First-principles data

PBEsol predicts that HfZr2TiS4O4 (C2, monoclinic) has a unit cell volume of 421.3 Å³, a number of formula units Z of 2 and a volume per atom of 17.55 Å³. r2SCANh gives Y2Mo3N6 (P63/mcm, hexagonal) a unit-cell volume (22 atoms) of 257.4 Å³ and a volume per atom of 11.70 Å³. r2SCAN predicts that Sr2ScGaO5 (Ima2) has a unit-cell volume (Z = 4) of 510.1 Å³. r2SCAN predicts that ZrAg3Si (P21/m, monoclinic) has a unit-cell volume (80 atoms) of 1399 Å³. r2SCAN+rVV10 gives Tl3AgNp2S6 (C2/m, monoclinic) a unit cell volume (24 atoms) of 611.0 Å³. PBEsol predicts that Zr2Fe3Ni9P7 (P-6) has a volume of the conventional unit cell of 242.3 Å³, a number of formula units Z of 1 and a volume per atom of 11.54 Å³. PET-OMat-S (machine-learned potential) predicts that Al4Fe2IrRh (P4/mmm) has a conventional cell volume (Z = 1) of 101.8 Å³. r2SCAN+U predicts that Nb2VO5 (Pca21, orthorhombic) has a cell volume (32 atoms) of 368.3 Å³. rev-vdW-DF2 predicts that ThOs2Ge2 (I4/mmm, tetragonal) has a volume of the unit cell (10 atoms) of 183.8 Å³ and a volume per atom of 18.38 Å³. r2SCAN gives Nb3Al3C (Fd-3m) a volume of the conventional unit cell of 1642 Å³ and a number of atoms in the cell of 112. PET-OMat-S (machine-learned potential) gives Ta3TiC4 (C2/m, monoclinic) a unit cell volume of 176.1 Å³ and a number of atoms in the cell of 16. r2SCAN predicts that Nb6VPd (I4/mmm) has a volume of the conventional unit cell (Z = 2) of 274.4 Å³. PET-MAD-S 1.6 (machine-learned potential) predicts that SrZrV2O8 (P-3m1, trigonal) has a unit cell volume (12 atoms) of 188.4 Å³ and a volume per atom of 15.70 Å³. PBEsol+U gives PbFCl-type zirconium oxysulfide a volume of the unit cell of 80.54 Å³, a number of atoms in the cell of 6 and a volume per atom of 13.42 Å³. r2SCAN predicts that Co8Ni23Cu (P4/mmm, tetragonal) has a unit cell volume (32 atoms) of 342.1 Å³ and a volume per atom of 10.69 Å³. MS-B86bl predicts that D022 niobium trialuminide has a cell volume V of 127.6 Å³, a number of formula units Z of 2 and a volume per atom of 15.95 Å³.